Computed values

[r2SCAN] TiGeSe in P4/nmm: unit cell volume = 102.5 Å³, number of formula units Z = 2, volume per atom = 17.08 Å³
[optPBE-vdW] ordered Hg0.6Mg0.4Se in R3m: volume of the conventional unit cell (hexagonal axes) = 885.8 Å³, number of atoms in the cell = 30, volume per atom = 29.53 Å³
[HSE06] MgAg4Zn2Ga in P4/mmm (remark: doubtful: it relaxed to a cell whose proportions differ from the given one's by over 8%): cell volume (Z = 1) = 133.6 Å³
[r2SCAN] Ba2Nb4O18Ti3 in P21/c: cell volume V (54 atoms) = 688.0 Å³, volume per atom = 12.74 Å³
[PET-OMat-S (machine-learned potential)] Ge5Si in Imm2: cell volume = 278.7 Å³, number of atoms in the cell = 12, volume per atom = 23.22 Å³
[r2SCAN+rVV10] K2NiF4-type Ba2O4Zr: unit cell volume (14 atoms) = 234.8 Å³, volume per atom = 16.77 Å³
[r2SCAN+rVV10] BrC2NO in P-1: unit cell volume = 182.9 Å³, number of atoms in the cell = 10, volume per atom = 18.29 Å³
[PET-OMat-S (machine-learned potential)] ordered PbS0.4Se0.4Te0.2 in R3m: unit cell volume (hexagonal axes, 30 atoms) = 894.1 Å³, volume per atom = 29.80 Å³